| crystal | space group | theory | remark | result |
|---|---|---|---|---|
| fluorite-type CrH₂ | - | PBE | not the ground state | net magnetic moment 0.89 μB/formula unit |
| W₃La₂O₁₂ | Pbcn | r2SCAN0 | - | total spin moment 0.00 μB per formula unit |
| TaMnCuO₆ | P4₂nm | r2SCAN+U | - | net magnetic moment per formula unit 0.00 μB |
| CoFe2Ni | P4/mmm | PBE | - | magnetic moment per formula unit 7.3 μB |